{"formula": "BaNiS2", "sg": "P4/nmm", "xc": "PBEsol", "conventional cell volume (Z = 2) [Å³]": 164.9}
{"formula": "MgHgTe2", "sg": "Pmn2_1", "xc": "HSE06", "unit cell volume [Å³]": 276.1, "number of formula units Z": 2}
{"formula": "PtCuAl4", "sg": "Cmmm", "xc": "PET-MAD-S 1.6 (machine-learned potential)", "unit cell volume (Z = 2) [Å³]": 199.5, "volume per atom [Å³]": 16.63}
{"formula": "LaInSe3", "sg": "R3m", "xc": "r2SCAN+D3(BJ)", "unit cell volume (hexagonal axes) [Å³]": 466.1, "number of formula units Z": 3}
{"formula": "SmScGe", "sg": "I4/mmm", "xc": "PBE", "unit cell volume [Å³]": 291.5, "number of formula units Z": 4}
{"formula": "NaZr3Te3", "sg": "P6_3/m", "xc": "r2SCAN+rVV10", "cell volume [Å³]": 404.7, "number of atoms in the cell": 14, "volume per atom [Å³]": 28.91}
{"formula": "KI", "sg": "Fm-3m", "xc": "r2SCAN0", "cell volume V (Z = 4) [Å³]": 356.4}
{"formula": "Co4Cu3NiP4", "sg": "I-42m", "xc": "PBEsol", "unit cell volume [Å³]": 263.6, "number of atoms in the cell": 24}
{"formula": "Sc2RhZn", "sg": "Pmma", "xc": "r2SCAN", "volume of the conventional unit cell [Å³]": 139.8, "number of atoms in the cell": 8, "volume per atom [Å³]": 17.47}
{"formula": "WC-type HfN", "xc": "SevenNet-0 (machine-learned potential)", "cell volume V (Z = 1) [Å³]": 23.97}
{"formula": "B2 LiAg", "xc": "PBEsol", "unit cell volume [Å³]": 29.95, "number of atoms in the cell": 2, "volume per atom [Å³]": 14.97}
{"formula": "CoGa2Se3", "sg": "P63/mmc", "xc": "r2SCAN+rVV10", "conventional cell volume (Z = 2) [Å³]": 256.4, "volume per atom [Å³]": 21.37}